r2SCAN gives the La-Ni-In compound La2Ni16In [R3m] an E_hull of 41 meV/atom, a cohesive energy E_c of 4.59 eV per atom, a density of states at the Fermi level of 1.01 per eV per atom, a bare electronic specific heat coefficient γ of 45.4 mJ/(mol K²) and a calculated density of 8.85 g/cm^3.

PET-MAD, harmonic, at constant volume, on a structure that the potential relaxed and DFT didn't gives CoGe7 [P-3m1] a lattice specific heat C_v at 298 K (harmonic phonons, ML potential) of 186.4 J/(mol K).

r2SCAN gives K3NaTh2O6 (potassium sodium thorium oxide) [C2/c] a heat capacity at 50 K and constant volume of 66 J/(mol K), a heat capacity at 100 K and constant volume of 150 J/(mol K), a heat capacity at 200 K and constant volume of 234 J/(mol K), a heat capacity at 298 K and constant volume of 265 J/(mol K), a heat capacity at 600 K and constant volume of 289 J/(mol K) and a heat capacity at 1000 K and constant volume of 295 J/(mol K).

r2SCAN predicts that Ba3RhSn3 [C2/m] has an E_hull of 64 meV/atom, a cohesive energy E_c of 3.76 eV per atom, a density of states at the Fermi level of 0.42 per eV per atom, a bare electronic specific heat coefficient γ of 7.00 mJ/(mol K²), a calculated density of 6.04 g/cm^3 and a formation enthalpy with spin-orbit coupling of -0.710 eV per atom.

r2SCAN predicts that olivine-type Mg2SiSe4 has a heat capacity at 50 K and constant volume of 48.3 J/(mol K), a heat capacity at 100 K and constant volume of 102.2 J/(mol K), a heat capacity at 200 K and constant volume of 145.6 J/(mol K), a heat capacity at 298 K and constant volume of 159.6 J/(mol K), a heat capacity at 600 K and constant volume of 170.8 J/(mol K) and a heat capacity at 1000 K and constant volume of 172.9 J/(mol K).

r2SCAN predicts that PdVO4 (palladium vanadium oxide) [I4_1md] has a heat capacity at 50 K and constant volume of 10.8 J/(mol K), a heat capacity at 100 K and constant volume of 36.6 J/(mol K), a heat capacity at 200 K and constant volume of 82.8 J/(mol K), a heat capacity at 298 K and constant volume of 109.8 J/(mol K), a heat capacity at 600 K and constant volume of 137.4 J/(mol K) and a heat capacity at 1000 K and constant volume of 145.2 J/(mol K).

r2SCAN predicts that the Fe-Pt-Al compound FePt8Al2 [C2/m] has an E_hull of 80 meV/atom, a cohesive energy E_c of 5.75 eV per atom, a density of states at the Fermi level of 0.67 per eV per atom, a bare electronic specific heat coefficient γ of 17.5 mJ/(mol K²), a calculated density of 17.07 g/cm^3 and a formation enthalpy with spin-orbit coupling of -0.517 eV per atom.

r2SCAN gives the Zr-Cu-Al compound ZrCu2Al2 [I4/mmm] an E_hull of 96 meV/atom, a cohesive energy E_c of 4.48 eV per atom, a density of states at the Fermi level of 0.48 per eV per atom, a bare electronic specific heat coefficient γ of 5.65 mJ/(mol K²) and a calculated density of 5.81 g/cm^3.

r²SCAN+rVV10 predicts that Sr7Bi3O2 (strontium bismuth oxide) [I4/mmm] has a vibrational entropy at 50 K of 90 J/(mol K), a vibrational entropy at 100 K of 220 J/(mol K), a vibrational entropy at 200 K of 395 J/(mol K), a vibrational entropy at 298 K of 506 J/(mol K), a vibrational entropy at 600 K of 712 J/(mol K) and a vibrational entropy at 1000 K of 863 J/(mol K).

r²SCAN+rVV10 predicts that Tl2PbHfS4 (thallium lead hafnium sulfide) [C2/c] has a vibrational entropy at 50 K of 73.6 J/(mol K), a vibrational entropy at 100 K of 153.6 J/(mol K), a vibrational entropy at 200 K of 265.6 J/(mol K), a vibrational entropy at 298 K of 340.0 J/(mol K), a vibrational entropy at 600 K of 475.2 J/(mol K) and a vibrational entropy at 1000 K of 576.8 J/(mol K).

r2SCAN predicts that Ba7Sc(BO3)6 [R-3] has an E_hull of 9 meV/atom, a cohesive energy E_c of 6.36 eV per atom, a density of states at the Fermi level of 0.37 per eV per atom, a bare electronic specific heat coefficient γ of 28.2 mJ/(mol K²) and a calculated density of 4.69 g/cm^3.

r2SCAN predicts that YIr2Si2 (yttrium iridium silicide) [P4/nmm] has a heat capacity at 50 K and constant volume of 32.0 J/(mol K), a heat capacity at 100 K and constant volume of 67.5 J/(mol K), a heat capacity at 200 K and constant volume of 100.5 J/(mol K), a heat capacity at 298 K and constant volume of 112.5 J/(mol K), a heat capacity at 600 K and constant volume of 121.5 J/(mol K) and a heat capacity at 1000 K and constant volume of 123.5 J/(mol K).

PBEsol+DMFT predicts that HfNi2Si2 (hafnium nickel silicide) [I4/mmm] has a Sommerfeld parameter γ of 5.680 mJ/(mol K²).

r2SCAN gives BaCu2P2 [I4/mmm] an E_hull of 77 meV/atom, a cohesive energy E_c of 3.90 eV per atom, a density of states at the Fermi level of 0.13 per eV per atom, a bare electronic specific heat coefficient γ of 1.50 mJ/(mol K²) and a calculated density of 6.03 g/cm^3.

r2SCAN gives LaZnSbO [P4/nmm] a heat capacity at 50 K and constant volume of 34.8 J/(mol K), a heat capacity at 100 K and constant volume of 63.6 J/(mol K), a heat capacity at 200 K and constant volume of 85.6 J/(mol K), a heat capacity at 298 K and constant volume of 92.4 J/(mol K), a heat capacity at 600 K and constant volume of 97.6 J/(mol K) and a heat capacity at 1000 K and constant volume of 99.2 J/(mol K).

PET-MAD, harmonic, at constant volume, on a structure that the potential relaxed and DFT didn't predicts that BaCaPd2O5 (barium calcium palladium oxide) [P2_1] has a lattice specific heat C_v at 298 K (harmonic phonons, ML potential) of 182.7 J/(mol K).

PBEsol+DMFT gives CsCl-type CoAl (shear strain of +3% between the [001] and [110] directions) a Sommerfeld parameter γ of 2.140 mJ/(mol K²).

r2SCAN gives the La-Mg-Zn compound La2Mg2Zn15 [R-3m] an E_hull of 2 meV/atom, a cohesive energy E_c of 2.04 eV per atom, a density of states at the Fermi level of 0.23 per eV per atom, a bare electronic specific heat coefficient γ of 10.3 mJ/(mol K²) and a calculated density of 6.77 g/cm^3.

r2SCAN predicts that SrAl2C2 (strontium aluminum carbide) [P-3m1] has a heat capacity at 50 K and constant volume of 10.5 J/(mol K), a heat capacity at 100 K and constant volume of 32.0 J/(mol K), a heat capacity at 200 K and constant volume of 70.5 J/(mol K), a heat capacity at 298 K and constant volume of 93.0 J/(mol K), a heat capacity at 600 K and constant volume of 115.0 J/(mol K) and a heat capacity at 1000 K and constant volume of 121.0 J/(mol K).

a learned potential, harmonic, at constant volume, without any electrons' part, on a structure that the potential relaxed and DFT didn't predicts that RbKAl2Ta2O6F6 [Imm2] (element: K) has a lattice specific heat C_v at 298 K (harmonic phonons, ML potential) of 344 J/(mol K).

r2SCAN predicts that the Ca-Ir-Zn compound Ca3IrZn [P2_1/c] has an E_hull of 46 meV/atom, a cohesive energy E_c of 3.28 eV per atom, a density of states at the Fermi level of 0.65 per eV per atom, a bare electronic specific heat coefficient γ of 7.70 mJ/(mol K²), a calculated density of 4.79 g/cm^3 and a formation enthalpy with spin-orbit coupling of -0.297 eV per atom.

r2SCAN gives the Sc-Rh-Al compound ScRhAl [Imma] an E_hull of 72 meV/atom, a cohesive energy E_c of 5.28 eV per atom, a density of states at the Fermi level of 0.63 per eV per atom, a bare electronic specific heat coefficient γ of 4.44 mJ/(mol K²) and a calculated density of 5.86 g/cm^3.

r2SCAN gives CrIr3 [Pmmn] an E_hull of 66 meV/atom, a cohesive energy E_c of 6.40 eV per atom, a density of states at the Fermi level of 0.89 per eV per atom, a bare electronic specific heat coefficient γ of 8.40 mJ/(mol K²), a calculated density of 18.99 g/cm^3 and a formation enthalpy with spin-orbit coupling of -0.187 eV per atom.

PET-OMAD-S (machine-learned potential) gives the Sc-Pd-Sn compound ScPdSn [F-43m] a lowest Γ-point phonon frequency excluding acoustic modes (imaginary reported as negative) of 151.7 cm^-1, a linear CTE α_avg (300 K) of 13.57 10⁻⁶/K, a mean Gruneisen parameter ⟨γ⟩ (300 K) of 2.142, a C_p(300 K) of 73.86 J/(mol K) and an entropy at 298.15 K of 115.89 J/(mol K).

r2SCAN predicts that the Mn-Rh-Pt compound MnRhPt6 [P4/mmm] has an E_hull of 28 meV/atom, a cohesive energy E_c of 5.60 eV per atom, a density of states at the Fermi level of 1.29 per eV per atom, a bare electronic specific heat coefficient γ of 24.24 mJ/(mol K²), a calculated density of 18.39 g/cm^3 and a formation enthalpy with spin-orbit coupling of -0.241 eV per atom.

r2SCAN predicts that the Mg-Cu-Zn compound Mg3Cu2Zn7 [R-3m] has an E_hull of 33 meV/atom, a cohesive energy E_c of 2.07 eV per atom, a density of states at the Fermi level of 0.19 per eV per atom, a bare electronic specific heat coefficient γ of 5.4 mJ/(mol K²) and a calculated density of 5.93 g/cm^3.

r2SCAN predicts that Sr4Hf3IrO12 (strontium hafnium iridium oxide) [P-1] has an E_hull of 10 meV/atom, a cohesive energy E_c of 6.56 eV per atom, a density of states at the Fermi level of 0.09 per eV per atom, a bare electronic specific heat coefficient γ of 4.0 mJ/(mol K²), a calculated density of 7.93 g/cm^3 and a formation enthalpy with spin-orbit coupling of -3.199 eV per atom.

r²SCAN+U+rVV10 predicts that V2WI12 (vanadium tungsten iodide) [C2/m] has an E_hull of 80 meV/atom, a density of states at the Fermi level of 0.42 per eV per atom, a bare electronic specific heat coefficient γ of 14.8 mJ/(mol K²), a calculated density of 5.65 g/cm^3 and a density of states at the Fermi energy including spin-orbit interaction of 0.40 per eV per atom.

r2SCAN predicts that anti-NiAs-type NbN has an E_hull of 27 meV/atom, a cohesive energy E_c of 6.92 eV per atom, a density of states at the Fermi level of 0.17 per eV per atom, a bare electronic specific heat coefficient γ of 0.82 mJ/(mol K²) and a calculated density of 8.33 g/cm^3. Measurements on NbN (phase not stated) find a cohesive energy of 7.51 eV per atom and a Sommerfeld coefficient of 2.6 mJ/(mol K²) (low-temperature specific heat). Measurements on NbN (δ, cubic, Fm-3m) find a density of 8.3 g/cm³.

r2SCAN gives La2Fe3IrGe4 (lanthanum iron iridium germanide) [P-4m2] an E_hull of 64 meV/atom, a cohesive energy E_c of 4.99 eV per atom, a density of states at the Fermi level of 0.39 per eV per atom, a bare electronic specific heat coefficient γ of 9.3 mJ/(mol K²), a calculated density of 8.33 g/cm^3 and a formation enthalpy with spin-orbit coupling of -0.538 eV per atom.

r2SCAN predicts that Cu2HgSiTeS3 [Cm] has a heat capacity at 50 K and constant volume of 66.4 J/(mol K), a heat capacity at 100 K and constant volume of 117.6 J/(mol K), a heat capacity at 200 K and constant volume of 164.8 J/(mol K), a heat capacity at 298 K and constant volume of 181.6 J/(mol K), a heat capacity at 600 K and constant volume of 194.4 J/(mol K) and a heat capacity at 1000 K and constant volume of 197.6 J/(mol K).

PBEsol+DMFT predicts that Ti5VPb2O (titanium vanadium lead oxide) [Cm] has a Sommerfeld parameter γ of 33.885 mJ/(mol K²).